First-principles data

According to r2SCAN+rVV10, with independent particles, NpPt4Ag [F-43m] has an imaginary part of the film's refractive index at 365 nm of 2.95 and a real part of the film's complex refractive index at 365 nm of 2.14.